Calculated properties

When alpha-manganese sulphate is calculated with PBEsol0 (remark: other calculations of this phase find no net moment), the net magnetic moment is 5.00 μB/formula unit.

We ran r2SCAN on Sc17Mo3ReO36 (P1) (remark: the magnetic order is undecided) and found that its magnetic moment is 2.00 μB per formula unit.